{"formula": "W68Zr32 glass", "xc": "r2SCAN", "remark": "a learned potential made the glass", "harmonic heat capacity (500 K) [J/(g K)]": 0.159, "harmonic heat capacity (600 K) [J/(g K)]": 0.160}
{"formula": "Ge7Sb33Se10S50 glass", "xc": "r2SCAN+rVV10", "remark": "a learned potential made the glass", "harmonic heat capacity (500 K) [J/(g K)]": 0.350, "harmonic heat capacity (600 K) [J/(g K)]": 0.353}
{"formula": "amorphous Fe61B31Zr8", "xc": "r2SCAN", "remark": "a learned potential made the glass", "harmonic heat capacity (500 K) [J/(g K)]": 0.515, "harmonic heat capacity (600 K) [J/(g K)]": 0.526}
{"formula": "Ge32Si33Te35 glass", "xc": "r2SCAN+rVV10", "remark": "a learned potential made the glass", "harmonic heat capacity (100 K) [J/(g K)]": 0.195, "harmonic heat capacity (150 K) [J/(g K)]": 0.241, "harmonic heat capacity (200 K) [J/(g K)]": 0.268, "harmonic heat capacity (250 K) [J/(g K)]": 0.285, "harmonic heat capacity (300 K) [J/(g K)]": 0.295, "harmonic heat capacity (400 K) [J/(g K)]": 0.306}
{"formula": "amorphous Hf62Al22Si8Zr8 oxide", "xc": "r2SCAN+rVV10", "remark": "a learned potential made the glass", "harmonic heat capacity (100 K) [J/(g K)]": 0.130, "harmonic heat capacity (150 K) [J/(g K)]": 0.199, "harmonic heat capacity (200 K) [J/(g K)]": 0.256, "harmonic heat capacity (250 K) [J/(g K)]": 0.300, "harmonic heat capacity (300 K) [J/(g K)]": 0.333, "harmonic heat capacity (400 K) [J/(g K)]": 0.377}
{"formula": "Si0.68Ca0.2B0.12O1.539N0.134 glass", "xc": "r2SCAN+rVV10", "remark": "a learned potential made the glass", "harmonic heat capacity (100 K) [J/(g K)]": 0.276, "harmonic heat capacity (150 K) [J/(g K)]": 0.427, "harmonic heat capacity (200 K) [J/(g K)]": 0.551, "harmonic heat capacity (250 K) [J/(g K)]": 0.655, "harmonic heat capacity (300 K) [J/(g K)]": 0.741, "harmonic heat capacity (400 K) [J/(g K)]": 0.872}
{"formula": "As48Sb14Se38 glass", "xc": "r2SCAN+rVV10", "remark": "a learned potential made the glass", "harmonic heat capacity (500 K) [J/(g K)]": 0.295, "harmonic heat capacity (600 K) [J/(g K)]": 0.297}
{"formula": "Si0.68Ca0.2B0.12O0.535N0.803 glass", "xc": "r2SCAN+rVV10", "remark": "a learned potential made the glass", "harmonic heat capacity (500 K) [J/(g K)]": 0.950, "harmonic heat capacity (600 K) [J/(g K)]": 1.01}
{"formula": "amorphous Ga24Sb18Se33Te25", "xc": "r2SCAN+rVV10", "remark": "a learned potential made the glass", "harmonic heat capacity (100 K) [J/(g K)]": 0.192, "harmonic heat capacity (150 K) [J/(g K)]": 0.223, "harmonic heat capacity (200 K) [J/(g K)]": 0.237, "harmonic heat capacity (250 K) [J/(g K)]": 0.244, "harmonic heat capacity (300 K) [J/(g K)]": 0.248, "harmonic heat capacity (400 K) [J/(g K)]": 0.252}
{"formula": "amorphous Ge30Sb16Te48Se6", "xc": "r2SCAN+rVV10", "remark": "a learned potential made the glass", "harmonic heat capacity (500 K) [J/(g K)]": 0.230, "harmonic heat capacity (600 K) [J/(g K)]": 0.231}
{"formula": "59.5SiO2·13.1B2O3·21.4ZnO·6Al2O3 glass", "xc": "r2SCAN+rVV10", "remark": "a learned potential made the glass; the cells have voids", "harmonic heat capacity (100 K) [J/(g K)]": 0.275, "harmonic heat capacity (150 K) [J/(g K)]": 0.411, "harmonic heat capacity (200 K) [J/(g K)]": 0.524, "harmonic heat capacity (250 K) [J/(g K)]": 0.619, "harmonic heat capacity (300 K) [J/(g K)]": 0.699, "harmonic heat capacity (400 K) [J/(g K)]": 0.822}
{"formula": "amorphous B36Ge34Si30 oxide", "xc": "r2SCAN+rVV10", "remark": "a learned potential made the glass", "harmonic heat capacity (100 K) [J/(g K)]": 0.261, "harmonic heat capacity (150 K) [J/(g K)]": 0.381, "harmonic heat capacity (200 K) [J/(g K)]": 0.482, "harmonic heat capacity (250 K) [J/(g K)]": 0.567, "harmonic heat capacity (300 K) [J/(g K)]": 0.639, "harmonic heat capacity (400 K) [J/(g K)]": 0.751}
{"formula": "Sn5Ge26As19Te50 glass", "xc": "r2SCAN+rVV10", "remark": "a learned potential made the glass", "harmonic heat capacity (500 K) [J/(g K)]": 0.239, "harmonic heat capacity (600 K) [J/(g K)]": 0.240}
{"formula": "Si0.75Al0.25O0.732N0.762 glass", "xc": "r2SCAN+rVV10", "remark": "a learned potential made the glass", "harmonic heat capacity (100 K) [J/(g K)]": 0.198, "harmonic heat capacity (150 K) [J/(g K)]": 0.355, "harmonic heat capacity (200 K) [J/(g K)]": 0.496, "harmonic heat capacity (250 K) [J/(g K)]": 0.618, "harmonic heat capacity (300 K) [J/(g K)]": 0.720, "harmonic heat capacity (400 K) [J/(g K)]": 0.872}
{"formula": "70.8ZrO2·12.4Al2O3·9SiO2·7.9HfO2 glass", "xc": "r2SCAN+rVV10", "remark": "a learned potential made the glass", "harmonic heat capacity (100 K) [J/(g K)]": 0.174, "harmonic heat capacity (150 K) [J/(g K)]": 0.281, "harmonic heat capacity (200 K) [J/(g K)]": 0.367, "harmonic heat capacity (250 K) [J/(g K)]": 0.432, "harmonic heat capacity (300 K) [J/(g K)]": 0.481, "harmonic heat capacity (400 K) [J/(g K)]": 0.545}